With r2SCAN, we obtain for CaYPd5As2 [P4/mmm] a bandwidth of hyperbolic dispersion of 0.00 eV and an average interband dielectric loss factor ε″ over the 800–2500 nm band of 38.
Calculations on Pm-3m FeCo(110) on Pm-3m SrTiO3(100), fit 2 with r2SCAN+rVV10 (remark: this method failed a lab check: work of separation) yield a work of separation per unit area of 1.69 J/m2.
Calculations on Na2SnZrSe2S2 [P2/m] with BEEF-vdW yield an atomic volume of 24.2 Å³/atom.
With r2SCAN+rVV10, we obtain for C4H2CsN3O4 [No. 14] a convex hull distance ΔE_hull of 174 meV atom⁻¹, a cohesive energy of 5.19 eV per atom and a mass per unit volume of 2.83 g/cm3.
With r2SCAN+rVV10 with HSE06 band edges, we obtain for TiP2S6(100) on top of Cs2HgO2(110) a valence band offset (TiP2S6 relative to Cs2HgO2) of -0.84 eV and a conduction band offset (TiP2S6 relative to Cs2HgO2) of -1.92 eV.
Calculations on YScV2O8 [No. 119] with r2SCAN yield a vibrational contribution to the free energy at 50 K of 73 meV atom⁻¹, a vibrational contribution to the free energy at 100 K of 72 meV atom⁻¹, a vibrational contribution to the free energy at 200 K of 63 meV atom⁻¹, a vibrational contribution to the free energy at 298 K of 47 meV atom⁻¹, a vibrational contribution to the free energy at 600 K of -37 meV atom⁻¹ and a vibrational contribution to the free energy at 1000 K of -203 meV atom⁻¹.
With r2SCAN+rVV10, we obtain for Cs3Rb4KCl8 [No. 166] a shortest Rb–Cl bond length of 3.25 Å, a shortest K–Cl bond length of 3.27 Å and a shortest Cs–Cl bond length of 3.40 Å.
With PET-OMat-S+D3(BJ) (machine-learned potential), we obtain for an atomically thin sheet of BiSBr [No. 11] (2 layers) a cleavage energy of 0.24 J/m2.